We ran r²SCAN+rVV10 shifted to the HSE06 gap on C3H6ClN3 in P21/c and found that its direct absorption edge (α = 1 μm⁻¹) is 5.88 eV, its calculated onset energy in excess of the band gap E_g is 0.10 eV, its direct absorption edge (α = 10 μm⁻¹) is 5.91 eV, its direct-transition absorption coefficient α(589 nm) is 0.00 per μm and its ideal PCE at 0.5 μm absorber thickness (direct transitions only) is 0.0 %.

When C10H5F4MnO2 in No. 2 is calculated with r²SCAN+rVV10 shifted to the HSE06 gap, the direct absorption edge (α = 1 μm⁻¹) is 4.77 eV, the calculated onset energy in excess of the band gap E_g is 0.00 eV, the direct absorption edge (α = 10 μm⁻¹) is 5.73 eV, the direct-transition absorption coefficient α(589 nm) is 0.00 per μm and the ideal PCE at 0.5 μm absorber thickness (direct transitions only) is 0.0 %.